First-principles data

ZnAl₂Se₄ (I-4, No. 82) by r2SCAN -> static permittivity behind the polarons 8.3
gamma-CuBr by r2SCAN -> static permittivity behind the polarons 7.3
MgPoF₆ (R-3, No. 148) by r2SCAN -> static permittivity behind the polarons 6.7